Calculated properties

marcasite-type RuAs2 in Pnnm, electrons
functional: HSE06+SOC
Seebeck coefficient at 900 K (doping 1e+18 per cm³): -426 μV/K
Seebeck coefficient at 900 K (doping 1e+19 per cm³): -456 μV/K
Seebeck coefficient at 900 K (doping 1e+20 per cm³): -266 μV/K
Seebeck coefficient at 900 K (doping 1e+21 per cm³): -118 μV/K

rhombohedral bismuth telluride in R-3m, ε_[11-20] = -1.5%, uniaxial
functional: HSE06+D3(BJ)
lowest optical phonon at the zone centre (negative if imaginary): 44.08 cm⁻¹

RhFeSr3O6 in R-3c
functional: r2SCAN+U
mean on site force constant (Sr): 126 N/m
mean on site force constant (Fe): 201 N/m
mean on site force constant (Rh): 547 N/m
mean on site force constant (O): 165 N/m

Sr2YMg in P4mm
functional: r2SCAN
formation energy: 0.0 eV/atom